Computed values

| Formula | Symmetry | Method | Result |
|---|---|---|---|
| Al2Ga2GeSb2Te | P21212, #18 | r2SCAN+rVV10 | volume of the conventional unit cell (16 atoms) 442.1 Å³; volume per atom 27.63 Å³ |
| BiHfO6Ta | Pna21, #33 | GGA-PBEsol | volume of the conventional unit cell (36 atoms) 469.4 Å³ |
| B2CZr2 | R-3m, #166 | r²SCAN | unit cell volume (hexagonal axes, 15 atoms) 171.3 Å³ |
| Ba2Zn3CdO6 | C2 | AM05 | cell volume V 335.0 Å³; number of formula units Z 2 |